| Compound | Space group | Case | Theory | Remark | Result |
|---|---|---|---|---|---|
| I41/amd CaCrO4(101) on C2/m Al2O3(100) | - | - | r²SCAN+rVV10 with HSE06 band edges | - | valence-band edge of the film above that of the substrate -0.08 eV; conduction-band edge of the film above that of the substrate -3.16 eV |
| GdCrTeO6 | P-31c | - | r²SCAN+U | - | B/G 2.12; vl 6.37 km/s; shear wave velocity 3.43 km/s; average sound velocity 3.83 km/s; θD 490 K; lower limit of lattice thermal conductivity 1.4 W/m·K |
| VCrNiIr | Pmmm | - | r²SCAN | - | elastic constant C44 167 GPa; elastic constant C55 140 GPa; elastic constant C66 158 GPa |
| Fe6Al2B | P-62m | neutral vacant iron site (13-fold site), 27-atom cell, from the pure elements | r²SCAN+rVV10 | doubtful: it includes the strain energy of another functional's geometry | formation enthalpy 1.67 eV |
| MgHgZn2Se4 | I-4 | - | r²SCAN+rVV10 | - | hydrogenic donor binding energy 15.3 meV; effective Bohr radius of a hydrogenic donor 43.4 Å; static relative permittivity εr screening a point charge 10.8 |
| interface of MgS0.75Te0.25 with Hg0.25Mg0.75Se, strained to InP (001) | - | - | HSE06 with spin–orbit coupling | - | conduction-band edge of the second layer above that of the first layer -1.01 eV; valence-band edge of the first layer above that of the second layer 0.0888 eV; theoretical band gap of the first layer 3.09 eV; theoretical band gap of the second layer 2.16 eV |
| Ce3Pm4YN8 | R-3m | - | r²SCAN | - | nearest-neighbour bond length d(Ce–N) 2.50 Å; nearest-neighbour bond length d(Y–N) 2.50 Å; nearest-neighbour bond length d(Pm–N) 2.55 Å |
| FrIrCl6 | R-3m | - | r²SCAN+rVV10 | - | abs. cross section per particle volume (small sphere in water, 400–700 nm) 3.0 μm²/μm³; abs. cross section per particle volume (small sphere in water, 700–1350 nm) 10 μm²/μm³ |
| Ag5(AsO4)F2 | Amm2 | holes | r²SCAN with spin–orbit coupling | The undoped crystal's own electrons and holes change the coefficient by 10 μV/K or more up to 10²⁰ per cm³ at 300 K, up to 10²⁰ at 600 K and up to 10²¹ at 900 K, and the second set's often at heavier doping and lower temperature too. Those values, of which some even have their sign reversed, hang on the gap, and on giving electrons and holes the same relaxation time. r2SCAN usually makes a gap too narrow. HSE06 gives these bands a gap of 1.15 eV | Seebeck coefficient at 300 K and a carrier concentration of 1e+18 cm⁻³ -74 μV K⁻¹; Seebeck coefficient at 300 K and a carrier concentration of 1e+19 cm⁻³ 0 μV K⁻¹; Seebeck coefficient at 300 K and a carrier concentration of 1e+20 cm⁻³ 246 μV K⁻¹; Seebeck coefficient at 300 K and a carrier concentration of 1e+21 cm⁻³ 95 μV K⁻¹ |
| Pd6AuSb | Fm-3m | spin-orbit: if heavy | Ziman's formula (on r²SCAN's electron-phonon coupling, with PBEsol's spin-orbit correction) | - | temperature coefficient of the phonon-limited resistivity at 300 K (r2SCAN, with any spin-orbit correction) 0.346 % per K |
| Gd5Mo2O12 | P1 | - | r²SCAN+U shifted to the HSE06 gap | - | theoretical absorption threshold measured from the band-gap energy 0.18 eV; photon energy at which the direct absorption coefficient reaches 10 μm⁻¹ 3.48 eV; α_dir(589 nm) 0.00 per μm; maximum theoretical PV efficiency for a 0.5-micrometer-thick absorber (direct absorption only) 12.1 % |
| La2Pt4AgP3 | P-4m2 | - | r²SCAN | - | average interband contribution to Im(ε) in the 800–2500 nm range 22 |